- beta-GaS (P6<sub>3</sub>/mmc), +1.5% uniaxial deformation along [11-20]: r2SCAN0 calculated smallest valence-to-conduction band gap at the same k-point 3.599 eV; vs expt.: unstrained GaS (hexagonal layered, P63/mmc): smallest direct gap = 3.1 eV
- tetragonal SnIn<sub>4</sub>Zn<sub>3</sub>Ba<sub>2</sub> (P-4m2): r2SCAN meta-GGA In 5p PDOS per atom integrated over occupied states 2.8, occupied In 5p band center relative to the Fermi level -2.42 eV, Sn 5s PDOS per atom integrated over occupied states 1.4, occupied Sn 5s band center relative to the Fermi level -7.51 eV, Sn 5p PDOS per atom integrated over occupied states 3.0, occupied Sn 5p band center relative to the Fermi level -3.05 eV
- Ce₂CoIn₈ (P4/mmm, #123): r2SCAN meta-GGA optical dielectric constant (real part, 633 nm) -7.1, optical dielectric constant (imaginary part, 633 nm) 26
- orthorhombic Zn<sub>3</sub>Pd<sub>4</sub>Y<sub>2</sub> (Cmce): r2SCAN meta-GGA shear modulus 30 GPa, Young's modulus 83 GPa
- tetragonal PdTi<sub>2</sub>Mg<sub>2</sub> (I4/mmm): DFT (PBEsol) average volume per atom 17.7 Å3/atom
- monoclinic W<sub>2</sub>AlMnO<sub>8</sub> (Pc): r2SCAN+U and HSE06 k²_max (thickness-shear mode) 1.2 %, maximum effective transverse piezoelectric coefficient e<sub>31</sub>,f 0.37 C m⁻², (e<sub>31</sub>,f²/ε)_max 0.82 GPa
- LaAlSeS (Pm), +1.6% biaxial strain in the (001) plane, other dimensions held: r2SCAN meta-GGA E<sub>strained</sub> − E<sub>unstrained</sub> 5.684 meV per atom, average in-plane stress (tensile positive) 2.280 GPa
- In<sub>0.1875</sub>Al<sub>0.6875</sub>Ga<sub>0.125</sub>N/Al<sub>0.3125</sub>Ga<sub>0.6875</sub>N heterostructure, coherently strained to (0001)-oriented GaN: HSE06 with spin–orbit coupling E<sub>c</sub>(Al<sub>0.3125</sub>Ga<sub>0.6875</sub>N) - E<sub>c</sub>(In<sub>0.1875</sub>Al<sub>0.6875</sub>Ga<sub>0.125</sub>N) 0.117 eV, calculated band gap E<sub>g</sub> of In<sub>0.1875</sub>Al<sub>0.6875</sub>Ga<sub>0.125</sub>N 3.781 eV, calculated band gap E<sub>g</sub> of Al<sub>0.3125</sub>Ga<sub>0.6875</sub>N 3.795 eV
- DyAu₂Si₂ (I4/mmm, #139): r2SCAN meta-GGA shortest Si–Si distance 2.29 Å, shortest Au–Si bond length 2.54 Å, shortest Dy–Si bond length 3.21 Å
- monoclinic ScFeCsF<sub>6</sub> (C2): r2SCAN+U spin splitting between the valence band edges 1.96 eV, CBM offset between the two spin channels 0.07 eV
- Ba3CaSe4 (Cmmm): r2SCAN+rVV10 second-order elastic constant C<sub>11</sub> 75.4 GPa, second-order elastic constant C<sub>12</sub> 14.7 GPa, second-order elastic constant C<sub>13</sub> 39.3 GPa, second-order elastic constant C<sub>22</sub> 99.3 GPa, second-order elastic constant C<sub>23</sub> 15.4 GPa, second-order elastic constant C<sub>33</sub> 73.6 GPa
- CaCu5-type Ni<sub>5</sub>Y, (10-11) surface plane, top layer half a plane of Ni, then Ni and YNi<sub>2</sub>: r2SCAN meta-GGA E<sub>vac</sub> − E<sub>F</sub> 4.19 eV
- orthorhombic TaAcCeN<sub>4</sub> (Cmcm): r2SCAN meta-GGA formation energy from the elements -1.49 eV per atom
- La2Pd2O5 (P42/m), Hf on La's site: r2SCAN with HSE06 band edges (remark: further charges may be stable) no. of unpaired electrons for defect charge +1 0.00, no. of unpaired electrons for defect charge 0 1
- rhombohedral IrOs<sub>3</sub>Si<sub>4</sub> (R3): r2SCAN meta-GGA density 13.37 g cm⁻³, energy relative to the most stable decomposition products 97 meV per atom, cohesive energy (E<sub>coh</sub>) 6.64 eV per atom, density of states at the Fermi level 0.42 per eV per atom
- film of AlN(10-10) [P6<sub>3</sub>mc] on PbS(100) [Fm-3m]: r2SCAN+rVV10 with HSE06 band edges E<sub>v</sub>(AlN) - E<sub>v</sub>(PbS) -1.82 eV, E<sub>c</sub>(AlN) - E<sub>c</sub>(PbS) 3.38 eV
- rhombohedral Pt<sub>2</sub>IrSc<sub>4</sub> (R-3m): r2SCAN meta-GGA DOS at E<sub>F</sub> with SOC 0.35 per eV per atom, atomization energy per atom with SOC 5.83 eV per atom
- monoclinic InIrLa (C2/m): r2SCAN meta-GGA small-sphere absorption in water over the 400–700 nm range 16 μm²/μm³, small-sphere absorption in water over the 700–1350 nm range 6.1 μm²/μm³
- rhombohedral Ni<sub>2</sub>O<sub>3</sub> (R-3): r2SCAN+U average volume per atom 9.1 Å3/atom
- orthorhombic RbBiS<sub>4</sub>C<sub>4</sub>N<sub>4</sub> (P2<sub>1</sub>2<sub>1</sub>2): r2SCAN meta-GGA m<sub>e</sub>* 1.60 m₀
- tetragonal NiPd<sub>5</sub> (P4/mmm): DFT (PBEsol) net spin moment 0.39 μB per atom
- tetragonal AlScN<sub>2</sub> (P4/mmm), 3 GPa: DFT (PBEsol) lowest zone-center optical phonon frequency (negative if imaginary) 202.6 1/cm
- Bi2MnIrO8 (Cmmm): r2SCAN+U N(E<sub>F</sub>) 0.23 per eV per atom
- rhombohedral GaIn<sub>6</sub>P<sub>3</sub>As<sub>4</sub> (R3m): DFT (PBEsol) formation energy from the elements -0.21 eV per atom
- monoclinic Al<sub>2</sub>GaZnAg (P2<sub>1</sub>/m): r2SCAN meta-GGA hyperbolic window width 0.00 eV, average interband contribution to Im(ε) in the 800–2500 nm range 87
- Si<sub>0.87</sub>Sr<sub>0.07</sub>B<sub>0.06</sub>O<sub>1.312</sub>N<sub>0.392</sub> glass: r2SCAN with HSE06's shift (remark: a learned potential made the glass) calculated optical band gap E<sub>g</sub> from the Tauc plot 5.50 eV, refractive index n at λ = 633 nm 1.623
- orthorhombic EuCaCl<sub>4</sub> (Cmmm): r2SCAN+rVV10 m<sub>e</sub>* 0.83 m₀
- orthorhombic Ga<sub>2</sub>Au<sub>3</sub>Ag<sub>3</sub> (Cmcm): r2SCAN meta-GGA colour parameter L* 91, CIELAB a* -1, b* 11, C* 11
- orthorhombic ZnCa<sub>3</sub>P (Pnma): r2SCAN+rVV10 valence-band separation E<sub>v1</sub> − E<sub>v2</sub> within the VBM spin channel 0.00 eV
- orthorhombic C<sub>11</sub>H<sub>10</sub>Cl<sub>2</sub>N<sub>2</sub>O<sub>9</sub> (P2<sub>1</sub>2<sub>1</sub>2): r2SCAN+rVV10 formation energy from the elements -0.15 eV per atom
- GaZr2SbO8 (Immm), wavelength: 193, thickness: 1200, diameter: 40, bias: 3, gap: HSE06, bands: semilocal: AMSET (on r2SCAN's bands) μ<sub>e</sub> in the photodiode 131.0 cm²/(V s), μ<sub>p</sub> in the photodiode 16.0 cm²/(V s)
- KInSe2 (P-3m1): r2SCAN+D3(BJ) lowest zone-center optical phonon frequency (negative if imaginary) 92.06 1/cm, mean electronic dielectric constant ε<sub>∞</sub> 5.963, n<sub>∞</sub> (orientational average) 2.442